* CaLa4Co2 (P-1): r2SCAN PDOS(EF) of calcium 3d orbitals per eV per atom of Ca 0.61, PDOS(EF) of lanthanum 5d orbitals per eV per atom of La 0.71, PDOS(EF) of lanthanum 4f orbitals per eV per atom of La 0.061, PDOS(EF) of cobalt 3d orbitals per eV per atom of Co 0.33